{"formula": "CaWF6", "sg": "R-3", "xc": "r²SCAN+U", "remark": "elastically unstable", "second-order elastic constant C11 [GPa]": -6.9, "second-order elastic constant C12 [GPa]": 14.3, "second-order elastic constant C13 [GPa]": 9.9, "second-order elastic constant C33 [GPa]": 40.1, "second-order elastic constant C44 [GPa]": 12.3, "second-order elastic constant C14 [GPa]": -5.8}
{"formula": "ZnTe", "case": "Cu_{i} diffusion, charge state +1", "xc": "RPA+ on HSE06's orbitals", "remark": "this method missed its lab check", "3D migration barrier [eV]": 0.22}
{"formula": "calcium cyanamide (11-20) [R-3m] deposited on tin dioxide (100) [P4_2/mnm]", "xc": "r²SCAN+rVV10 with HSE06 band edges", "valence band offset E_v(film) − E_v(substrate) [eV]": 2.27, "conduction band offset E_c(film) − E_c(substrate) [eV]": 4.27}
{"formula": "ZrPt3", "sg": "P63/mmc", "xc": "DFT (r2SCAN)", "plasma energy [eV]": 2.10, "root-mean-square Fermi velocity [×10⁵ m/s]": 3.83, "resistivity–mean free path product (ρλ) [×10⁻¹⁶ Ω m²]": 52.5, "minimum plasma energy ħω_p [eV]": 2.04, "largest principal plasma frequency [eV]": 2.21, "electrical resistivity times electron mean free path (ρ·λ) for transport along the best axis [×10⁻¹⁶ Ω m²]": 38.4}
{"formula": "farringtonite Mg3(PO4)2", "sg": "P2_1/c", "xc": "hybrid DFT (HSE06)", "calculated E_g (direct) [eV]": 7.16, "calculated energy gap including spin-orbit interaction [eV]": 7.13}
{"formula": "Pd5Zn6 (110) surface", "sg": "C2/m", "case": "10.5 Å thick", "xc": "HISS", "electron work function [eV]": 4.1}
{"formula": "YCrAl5", "sg": "P4/mmm", "xc": "DFT (r2SCAN)", "number of electrons in occupied 4d states per Y atom": 2.6, "centroid of the occupied Y 4d PDOS (E_F = 0) [eV]": -2.53, "number of electrons in occupied 3d states per Cr atom": 5.3, "centroid of the occupied Cr 3d PDOS (E_F = 0) [eV]": -2.04, "number of electrons in occupied 3p states per Al atom": 2.0, "centroid of the occupied Al 3p PDOS (E_F = 0) [eV]": -3.12}
{"formula": "MnCo2Ni8", "sg": "C2/m", "xc": "DFT (r2SCAN)", "Mn magnetic moment [μB]": 3.51, "Co magnetic moment [μB]": 2.05}
{"formula": "Y2ZnSe", "sg": "R-3m", "xc": "DFT (r2SCAN)", "V_zz(Se) [×10²¹ V/m²]": 0.41, "(V_xx − V_yy)/V_zz at the Se site": 0.00}
{"formula": "ordered CuIn0.5Ga0.5TeSe", "sg": "C2", "xc": "r²SCAN+rVV10", "Cu–Se nearest-neighbor distance [Å]": 2.41, "Ga–Se nearest-neighbor distance [Å]": 2.47, "Cu–Te nearest-neighbor distance [Å]": 2.55, "In–Se nearest-neighbor distance [Å]": 2.63}
{"formula": "LaZnSi", "sg": "I4_1md", "xc": "DFT (PBEsol)", "elastic constant C33 [GPa]": 177.3, "elastic constant C44 [GPa]": 62.01, "intraband plasma frequency ω_p (isotropic average) [eV]": 3.138, "bare in-plane plasma frequency ω_p,ab [eV]": 3.182, "c-axis Drude plasma frequency [eV]": 3.048, "ρ × λ (directional average) [10⁻¹⁶ Ω m²]": 16.86}
{"formula": "ordered Mg0.25Zn0.75O", "sg": "P-43m", "xc": "DFT (r2SCAN)", "atomic volume [Å³/atom]": 12}
{"formula": "ordered Cd0.5Zn0.5Se", "sg": "Pmn2_1", "case": "substitutional In on the Cd site, under the most favorable growth conditions for the defect", "xc": "r²SCAN+rVV10 with HSE06 band edges", "charge-state +1 formation energy (E_F at the VB maximum) [eV]": -1.12, "charge-state 0 formation energy (E_F at the VB maximum) [eV]": 0.71, "charge-state -1 formation energy (E_F at the VB maximum) [eV]": 3.16}
{"formula": "RbSb2(C2O4)F5", "sg": "P212121", "xc": "hybrid DFT (HSE06)", "calculated E_gap [eV]": 4.6}
{"formula": "YbZn2As2", "sg": "P-3m1", "xc": "DFT (r2SCAN)", "incompressibility [GPa]": 68}
{"formula": "crystalline W3V/amorphous alumina, with 2 O/nm² at the interface", "xc": "r²SCAN with HSE06 band edges", "remark": "a learned potential made the glass; doubtful", "p-SBH [eV]": 4.042}
{"formula": "BaCoTaO5", "sg": "C2/c", "xc": "r²SCAN+U", "remark": "elastically unstable", "crystal density [g/cc]": 6.58}
{"formula": "Pd2N2F3", "sg": "C2/m", "xc": "r²SCAN+rVV10", "second-order elastic constant C44 [GPa]": 2.1, "second-order elastic constant C55 [GPa]": 29.8, "second-order elastic constant C66 [GPa]": 5.3, "second-order elastic constant C15 [GPa]": 27.3, "second-order elastic constant C25 [GPa]": 3.2, "second-order elastic constant C35 [GPa]": 47.6}
{"formula": "AgTiSnS4", "sg": "Imma", "xc": "DFT (r2SCAN)", "total magnetic moment per atom [μB per atom]": 0.0}
{"formula": "BaYFe2O5", "sg": "P4/mmm", "xc": "r²SCAN+U", "ΔE to next VB (same spin) [eV]": 1.48}
{"formula": "YbFeIn5", "sg": "P4/mmm", "xc": "DFT (PBEsol)", "remark": "not the ground state", "formation enthalpy [eV atom⁻¹]": -0.2}
{"formula": "amorphous silicon yttrium oxynitride (Y/(Si+Y) = 0.28, N/(N+O) = 0.54)", "xc": "r²SCAN with HSE06's shift", "remark": "a learned potential made the glass", "calculated Tauc gap [eV]": 4.424, "refractive index at a wavelength of 633 nm": 1.966}
{"formula": "Mg4Rh2GeSi", "sg": "P-6m2", "xc": "DFT (r2SCAN)", "density of states at the Fermi level [per eV per atom]": 0.22}
{"formula": "NaPrO2", "sg": "I4_1/amd", "xc": "DFT (r2SCAN)", "Na–O nearest-neighbor distance [Å]": 2.42, "Pr–O nearest-neighbor distance [Å]": 2.42}
{"formula": "MnAl5", "sg": "P-62m", "xc": "DFT (r2SCAN)", "G-modulus [GPa]": 57, "elastic modulus (E) [GPa]": 138}
{"formula": "TaNb2Mo3", "sg": "P4/mmm", "xc": "DFT (r2SCAN)", "temperature coefficient of resistance (TCR) at 300 K [% per K]": 0.38, "volume resistivity at 77 K [μΩ cm]": 0.60, "8 nm wire resistivity at 300 K along the best of three axes [μΩ cm]": 14, "current-weighted electron mean free path at 300 K [nm]": 15, "Drude lifetime τ_D at T = 300 K [fs]": 16, "electronic part of the thermal conductivity at 300 K derived from the electrical resistivity via the W–F law [W/(m·K)]": 150}
{"formula": "Ba2PdAu4Ge3", "sg": "P-4m2", "xc": "DFT (r2SCAN)", "(V_xx − V_yy)/V_zz at the Ba site": 0.99, "unsigned quadrupole coupling constant (QCC) of Ba [MHz]": 5.47, "highest ν_NQR(Ba) [MHz]": 3.15, "V_zz(Pd) [×10²¹ V/m²]": 4.32, "(V_xx − V_yy)/V_zz at the Pd site": 0.00}
{"formula": "Ta14NbW", "sg": "Cmmm", "xc": "DFT (r2SCAN)", "reflectivity for light of wavelength 450 nm [%]": 44, "reflectivity for light of wavelength 550 nm [%]": 39, "reflectivity for light of wavelength 633 nm [%]": 49, "reflectivity for light of wavelength 650 nm [%]": 54}
{"formula": "AlWO4", "sg": "C2/m", "case": "CB electrons", "xc": "HSE06+SOC", "Seebeck coefficient S at T = 600 K and doping concentration 1e+18 cm⁻³ [μV/K]": -785, "Seebeck coefficient S at T = 600 K and doping concentration 1e+19 cm⁻³ [μV/K]": -587, "Seebeck coefficient S at T = 600 K and doping concentration 1e+20 cm⁻³ [μV/K]": -388, "Seebeck coefficient S at T = 600 K and doping concentration 1e+21 cm⁻³ [μV/K]": -190}
{"formula": "ZrMo2O8", "sg": "C2/c", "xc": "DFT (PBEsol)", "50th-percentile optical transition energy [eV]": 6.294}
{"formula": "aluminum arsenide (110) [F-43m] deposited on gallium arsenide (110) [F-43m]", "xc": "r²SCAN+rVV10", "remark": "this method missed its lab check", "conduction band offset E_c(film) − E_c(substrate) [eV]": 0.19, "lab value": "the interface of GaAs with AlAs: conduction band offset = 0.29 eV (AlAs's edge is the higher, 300 K)"}
{"formula": "Mn3PtO8", "sg": "R-3m", "case": "at 300 K", "xc": "r²SCAN+U+rVV10", "phononic part of the thermal conductivity for heat flow along the crystallographic a axis [W/(m·K)]": 89, "κ_L,b [W/(m·K)]": 89, "lattice part of the thermal conductivity along c [W/(m·K)]": 4.8}